{"formula": "bixbyite In2O3", "sg": "Ia-3", "case": "Si-for-In substitution complexed with a vacant In site (Si_In–Vac_In)", "xc": "DFT-HSE06", "remark": "the host may rearrange around Si_In–v_In(+3); shallow levels aren't counted", "maximum stable defect charge q [e]": 3}
{"formula": "zinc-blende GaAs", "case": "S-for-As substitution complexed with a H interstitial defect (S_As–H_i)", "xc": "DFT-HSE06", "remark": "shallow levels aren't counted", "maximum stable defect charge q [e]": 2, "minimum stable defect charge q [e]": 0}
{"formula": "4H-SiC", "case": "O-for-C substitution complexed with a P-for-C substitution (O_C–P_C)", "xc": "DFT-HSE06", "remark": "shallow levels aren't counted", "maximum stable defect charge q [e]": 3, "minimum stable defect charge q [e]": 1}
{"formula": "monoclinic ZrO2", "sg": "P21/c", "case": "Nb on Zr's site next to Sc on Zr's site", "xc": "DFT-HSE06", "remark": "shallow levels aren't counted", "maximum stable defect charge q [e]": 1, "minimum stable defect charge q [e]": -2}
{"formula": "hexagonal La2O3", "sg": "P-3m1", "case": "N-for-O substitution complexed with a vacant O site (N_O–Vac_O)", "xc": "DFT-HSE06", "remark": "the host may rearrange around N_O–v_O(+8); N_O–v_O(+8) may not be converged; a level of N_O–v_O may be missing; shallow levels aren't counted", "maximum stable defect charge q [e]": 8}
{"formula": "zinc-blende CdTe", "sg": "F-43m", "case": "In-for-Cd substitution complexed with a vacant Cd site (In_Cd–Vac_Cd)", "xc": "DFT-HSE06", "remark": "shallow levels aren't counted", "maximum stable defect charge q [e]": 1, "minimum stable defect charge q [e]": -1}
{"formula": "diamond cubic Si", "sg": "Fd-3m", "case": "substitutional In complexed with a Ni interstitial defect (In_Si–Ni_i)", "xc": "DFT-HSE06", "remark": "shallow levels aren't counted", "maximum stable defect charge q [e]": 1, "minimum stable defect charge q [e]": -1}
{"formula": "zinc-blende ZnS", "sg": "F-43m", "case": "Cl-for-S substitution complexed with a vacant Zn site (Cl_S–Vac_Zn)", "xc": "DFT-HSE06", "remark": "the host may rearrange around Cl_S–v_Zn(+1); shallow levels aren't counted", "maximum stable defect charge q [e]": 1}
{"formula": "2H-WS2", "sg": "P63/mmc", "case": "N-for-S substitution (N_S)", "xc": "DFT-HSE06", "remark": "shallow levels aren't counted", "maximum stable defect charge q [e]": 0, "minimum stable defect charge q [e]": -1}
{"formula": "sphalerite ZnTe", "case": "P-for-Te substitution complexed with a H interstitial defect (P_Te–H_i)", "xc": "DFT-HSE06", "remark": "shallow levels aren't counted", "maximum stable defect charge q [e]": 0, "minimum stable defect charge q [e]": -2}
{"formula": "wurtzite ZnO", "case": "Ag-for-Zn substitution complexed with a Ga-for-Zn substitution (Ag_Zn–Ga_Zn)", "xc": "DFT-HSE06", "remark": "shallow levels aren't counted", "maximum stable defect charge q [e]": 1, "minimum stable defect charge q [e]": 0}
{"formula": "cubic Y2O3", "case": "N-for-O substitution complexed with a N-for-O substitution (N_O–N_O)", "xc": "DFT-HSE06", "remark": "N_O–N_O(+4) may not be converged; the host may rearrange around N_O–N_O(+4); shallow levels aren't counted", "maximum stable defect charge q [e]": 4}